Computed values

ferric tellurite (space group #62) was studied in r2SCAN+U, where its elastic stiffness constant C11 equals 93.1 GPa, its elastic stiffness constant C12 equals 14.8 GPa, its elastic stiffness constant C13 equals 10.9 GPa, its elastic stiffness constant C22 equals 140 GPa, its elastic stiffness constant C23 equals 18.7 GPa and its elastic stiffness constant C33 equals 97.6 GPa.
Within HSE06, GaIn3P4O16 (space group #5) is found to have a V/N of 9.4 Å³/atom.
Within r2SCAN, LaScIr (space group Pnma) is found to have a Vzz(La) of 13.7 ×10²¹ V/m², a lanthanum electric field gradient (EFG) asymmetry parameter of 0.07, a La NQCC (absolute value) of 68.2 MHz, a La NQR frequency ν_NQR (highest line) of 14.6 MHz, a Vzz(Sc) of 1.31 ×10²¹ V/m² and a scandium electric field gradient (EFG) asymmetry parameter of 0.96.
Ca6CuZn5 (space group Cmmm) was studied in r2SCAN, where its plasma frequency equals 5.00 eV, its root-mean-square Fermi velocity equals 6.07 ×10⁵ m/s, its bulk resistivity × electron mean free path equals 13.0 ×10⁻¹⁶ Ω m², its minimum plasma energy ħω_p equals 4.56 eV, its maximum plasma frequency equals 5.62 eV and its resistivity × MFP along the best axis equals 10.9 ×10⁻¹⁶ Ω m².
Within r2SCAN, In8Pd4Sr (space group #139) is found to have a density of states at the Fermi level of 0.35 per eV per atom.
Within r2SCAN, LaSc2Zn9 (space group R-3m) is found to have an elastic stiffness constant C11 of 143 GPa, an elastic stiffness constant C12 of 56.1 GPa, an elastic stiffness constant C13 of 57.5 GPa, an elastic stiffness constant C33 of 148 GPa, an elastic stiffness constant C44 of 55.6 GPa and an elastic stiffness constant C14 of 1.4 GPa.
Au4SnSb (space group P1) was studied in r2SCAN, where its absorptive part of the interband relative permittivity at 3 eV equals 8.6 and its absorptive part of the interband relative permittivity at 5 eV equals 5.1.
manganese trifluoride (space group #15) was studied in r2SCAN+U+rVV10, where its crystal density equals 3.87 g/cm³ and its ΔE vs. competing phases equals -87 meV atom⁻¹. In experiments on it, the density is 3.701 g/cm³ (monoclinic, VF3 type, powder, 291 K, X-ray diffraction).
Within HSE06, ZrIBr2 (space group #40) is found to have a computed Eg of 0.72 eV.
TiPdAu6 (space group C2/m) was studied in PBEsol, where its V/N equals 16.4 Å³/atom.
Within r2SCAN, ScLa3As5 (space group #193) is found to have a formation energy from the elements of -1.49 eV/atom.
Within r2SCAN, Y7LaO12 (space group #24) is found to have a mean Bader charge on lanthanum atoms of 2.09 e, a mean Bader charge on yttrium atoms of 2.21 e and a mean Bader charge on oxygen atoms of -1.46 e.
Au3Ba4 (space group #166) was studied in r2SCAN, where its Fermi-level density of states g(EF) in the presence of SOC equals 0.75 per eV per atom.
Au5Mn (space group #59) (nonmagnetic calculation) was studied in PBEsol (remark: doubtful: it relaxed to a cell whose proportions differ from the given one's by over 8%), where its V/N equals 16.1 Å³/atom.
The (110) surface of W2Sr3O9 (space group #15) (terminated by half a layer of O, with O, W, SrO, half a layer of O and SrO beneath) was studied in r2SCAN, where its outward relaxation of surface O atoms relative to the slab center equals 0.31 angstrom.
The 99Ru Mössbauer spectrum of La5Ru3Ge2 (space group I213) was studied in r2SCAN, where its isomeric shift of ruthenium referred to Ru metal equals -0.09 mm/s, its quadrupole coupling eQV_zz at the Ru site equals 1.15 mm/s, its Vzz(Ru) equals 14.8 ×10²¹ V/m² and its ruthenium electric field gradient (EFG) asymmetry parameter equals 0.93.
amorphous In53Sn34Ga13 oxide was studied in r2SCAN+rVV10 (remark: a learned potential made the glass), where its glass-limit thermal conductivity at 300 K from Cahill's formula equals 0.90 W m⁻¹ K⁻¹, its Cahill minimum lattice thermal conductivity κ_min at high temperature equals 1.0 W m⁻¹ K⁻¹, its longitudinal sound velocity equals 5.01 km s⁻¹ and its transverse sound velocity vt equals 2.49 km s⁻¹.
CuPbAs2O7 (space group #14) was studied in r2SCAN, where its formation energy from the elements equals -1.29 eV/atom.
B19 PtNb (uniaxial ε_[001] = +1.6%, ε⊥ = 0) was studied in r2SCAN, where its density of states within about 0.2 eV of the Fermi energy equals 0.847 states/eV per atom, its average band velocity magnitude at EF equals 4.106 10⁵ m/s, its energy difference ΔE with respect to the unstrained lattice equals 5.033 meV atom⁻¹ and its uniaxial stress σ (positive in tension) equals 6.081 GPa.
Within r2SCAN, Ga2PtPdSr (space group #129) is found to have a spectral reflectance R(λ) at 450 nm of 56 %, a spectral reflectance R(λ) at 550 nm of 66 %, a spectral reflectance R(λ) at 633 nm of 72 % and a spectral reflectance R(λ) at 650 nm of 73 %.
C7H3AgN2O6 (space group #14) was studied in r2SCAN+rVV10, where its conduction-band effective mass equals 2.80 m0.
Within HISS, In3Rh4Sc (space group #166) is found to have a density of states within about 0.2 eV of the Fermi energy of 0.257 states/eV per atom.
Within PBEsol, MnCd2S3 (space group #186) (remark: not the ground state; without LO-TO splitting) is found to have a highest optical phonon frequency at Γ of 322 cm-1.
Within r2SCAN, ScSbS3 (space group #11) is found to have a r2SCAN λep at 0.05 e⁻/atom doping of 0.52, an Allen-Dynes logarithmic average frequency ωln for n-type doping of 0.05 carriers per atom, calculated with r2SCAN of 13.9 meV, a superconducting Tc from an anisotropic r2SCAN calculation with 0.05 extra electrons/atom of 2.1 K and a r2SCAN superconducting Tc for n-type doping of 0.05 electrons/atom of 1.9 K.